With r2SCAN, we obtain for hexagonal Mg₃RhAl₃Ge₂ (P6̄2m) a unit cell volume of 155.9 Å³ and a number of atoms in the cell of 9.
With HSE06, we obtain for orthorhombic MgZn₂Se₂Te (Imm2) a conventional cell volume of 314.4 Å³ and a number of atoms in the cell of 12.
With LDA, we obtain for cubic RuNi (Pm3̄m) a conventional cell volume (2 atoms) of 23.35 Å³ and a volume per atom of 11.67 Å³.
Calculations on monoclinic Li₂BiTa₃S₆ (C2/m) with optB86b-vdW yield a unit cell volume of 892.3 Å³ and a number of atoms in the cell of 48.
With PBEsol, we obtain for tetragonal CoNiSn₄ (P4/mmm) a cell volume (Z = 1) of 116.1 Å³.
Calculations on orthorhombic TiTaW₂ (Cmm2) with LDA yield a volume of the conventional unit cell of 127.3 Å³ and a number of atoms in the cell of 8.
Calculations on NiCuZn2 (Fm-3m) with r2SCAN yield a unit cell volume of 191.7 Å³, a number of atoms in the cell of 16 and a volume per atom of 11.98 Å³.
Calculations on orthorhombic Cd₅SeTe₄ (Imm2) with bond-order (force field) yield a cell volume of 652.7 Å³ and a number of atoms in the cell of 20.
Calculations on monoclinic Ni₈MnAlO₈(BO₃)₂ (Pm) with HSE06 yield a unit cell volume of 238.7 Å³ and a number of formula units Z of 1.
With PET-OMat-S (machine-learned potential), we obtain for trigonal GaAlN₂ (P3m1) a unit cell volume of 44.74 Å³ and a number of formula units Z of 1.
With PBEsol, we obtain for tetragonal MgCrO₄ (I4₁/amd) a conventional cell volume of 268.5 Å³ and a number of formula units Z of 4.
Calculations on hexagonal RuGe₂Al₆ (P6̄2m) with optB86b-vdW yield a unit cell volume (9 atoms) of 151.0 Å³ and a volume per atom of 16.78 Å³.